First-principles data

| compound | space group | method | mean distance from Fe to its 2 nearest neighbours [Å] |
|---|---|---|---|
| C2CoCr2Fe3Ga2 | Fmmm, no. 69 | r2SCAN meta-GGA | 1.902 |